Y4NiRu3Ga in Cm, No. 8 was studied in MACE-MPA-0 (machine-learned potential), where its average volume per atom equals 20.8 A^3/atom.
BaCaBiBr in R-3m, No. 166 was studied in r2SCAN+rVV10, where its effective mass of electrons equals 0.75 mₑ.